Within DFT-r2SCAN, Mg2Si [Pnma] is found to have an electronic specific heat Cel of 0.3 J/(mol K).
Within DFT-r2SCAN, SnZnLa [P6₃/mmc, #194] is found to have an electronic specific heat Cel of 0.3 J/(mol K).
Ag₂SrSi₂ [I4/mmm, #139] was studied in DFT-r2SCAN, where its electronic specific heat Cel equals 1.0 J/(mol K).
Within DFT-r2SCAN, CaZnSn [P63mc] is found to have an electronic specific heat Cel of 0.3 J/(mol K).